Simulation summary

Calculations on triclinic CaAsOF5 (P1) with r²SCAN yield a conventional cell volume (8 atoms) of 108.3 Å³. With SevenNet-l3i5 (machine-learned potential), we obtain for simple cubic elemental bismuth (Pm-3m) a conventional cell volume (1 atom) of 35.17 Å³. Calculations on PbSiCSn (P3m1) with rev-vdW-DF2 yield a conventional cell volume of 245.8 Å³, a number of formula units Z of 3 and a volume per atom of 20.49 Å³. Calculations on Pb4SeTe2S (Cmmm) with AM05 yield a conventional cell volume of 490.8 Å³ and a number of atoms in the cell of 16. Calculations on rhombohedral ordered CdS0.75Te0.25 (R3m) with r²SCAN yield a conventional cell volume (hexagonal axes, 24 atoms) of 663.3 Å³. With PET-MAD-S 1.6 (machine-learned potential), we obtain for hexagonal AlHfTi6 (P-6m2) a conventional cell volume (Z = 1) of 142.8 Å³. Calculations on tetragonal PbLi2Cl4 (I4/mmm) with r2SCAN+rVV10 yield a conventional cell volume (14 atoms) of 329.4 Å³ and a volume per atom of 23.53 Å³. With r²SCAN, we obtain for GdBi3 (P63/mmc) a conventional cell volume (8 atoms) of 243.4 Å³. With PET-OMat-S (machine-learned potential), we obtain for tetragonal NbTiSr2O6 (P4/mmm) a conventional cell volume (10 atoms) of 130.1 Å³. With r²SCAN, we obtain for tetragonal SiTe2 (silicon ditelluride) (I-42d) a conventional cell volume of 415.0 Å³, a number of atoms in the cell of 12 and a volume per atom of 34.59 Å³. Calculations on monoclinic HgZnBa4O6 (Cc) with MACE-MPA-0 (machine-learned potential) yield a conventional cell volume (48 atoms) of 941.4 Å³ and a volume per atom of 19.61 Å³. Calculations on triclinic SnTi4O10 (P-1) with r²SCAN yield a conventional cell volume (Z = 2) of 323.4 Å³ and a volume per atom of 10.78 Å³. Calculations on cubic In2MgSr (Fm-3m) with GGA-PBEsol yield a conventional cell volume of 426.9 Å³, a number of atoms in the cell of 16 and a volume per atom of 26.68 Å³. With PET-MAD-S 1.6 (machine-learned potential), we obtain for B20 NiSi (P213) a conventional cell volume (Z = 4) of 89.35 Å³. Calculations on Hf4N (Cmmm) with r2SCAN+rVV10 yield a conventional cell volume (Z = 2) of 183.6 Å³. With HSE, we obtain for rhombohedral RuMg2TlO6 (R3) a conventional cell volume (hexagonal axes) of 333.9 Å³ and a number of atoms in the cell of 30. With GGA-PBEsol, we obtain for InAlN2 (Cm) a conventional cell volume of 205.0 Å³ and a number of formula units Z of 4. Calculations on hexagonal TiSiC2 (P63mc) with SevenNet-0 (machine-learned potential) yield a conventional cell volume (Z = 2) of 94.10 Å³. Calculations on rhombohedral Al2PBi (R-3m) with r2SCAN+D4 yield a conventional cell volume (hexagonal axes) of 246.1 Å³, a number of formula units Z of 3 and a volume per atom of 20.51 Å³. Calculations on cubic Pb3Sr (Pm-3m) with SCAN yield a conventional cell volume (4 atoms) of 123.8 Å³. With PET-OMAD-S (machine-learned potential), we obtain for Ta3Ag (P2/m) a conventional cell volume (Z = 1) of 69.67 Å³. Calculations on rhombohedral InBi3Se3Te3 (R3m) with PET-MAD-S 1.6+D3(BJ) (machine-learned potential) yield a conventional cell volume (hexagonal axes, 30 atoms) of 919.8 Å³. Calculations on rhombohedral ordered Sc0.5Ga0.5N (R-3m) with MACE-MPA-0 (machine-learned potential) yield a conventional cell volume (hexagonal axes) of 126.5 Å³ and a number of atoms in the cell of 12. With r2SCAN+rVV10, we obtain for hexagonal Zn3LaP3 (P63/mmc) a conventional cell volume of 283.2 Å³, a number of atoms in the cell of 14 and a volume per atom of 20.23 Å³. With HSE, we obtain for orthorhombic ZnNiHf4 (Cmmm) a conventional cell volume (12 atoms) of 227.4 Å³. Calculations on orthorhombic ScTaO4 (scandium orthotantalate) (Pnc2) with MACE-MPA-0 (machine-learned potential) yield a conventional cell volume of 143.5 Å³, a number of formula units Z of 2 and a volume per atom of 11.95 Å³. With PBEsol+U, we obtain for TiSiO4 (F-43m) a conventional cell volume of 508.6 Å³ and a number of atoms in the cell of 24. With AM05, we obtain for orthorhombic CuSrBaAs2 (Cmc21) a conventional cell volume (20 atoms) of 553.9 Å³. Calculations on AlB5P6 (P-6m2) with PBE+D3(BJ) yield a conventional cell volume (Z = 1) of 202.9 Å³. With r²SCAN, we obtain for cubic RhSr2 (Fm-3m) a conventional cell volume (Z = 4) of 386.9 Å³. With r²SCAN, we obtain for orthorhombic Sc6BiSe4 (Cmcm) a conventional cell volume (44 atoms) of 955.2 Å³ and a volume per atom of 21.71 Å³. Calculations on orthorhombic silicon(IV) sulfide (Ibam) with r2SCAN+D3(BJ) yield a conventional cell volume of 289.7 Å³, a number of formula units Z of 4 and a volume per atom of 24.14 Å³.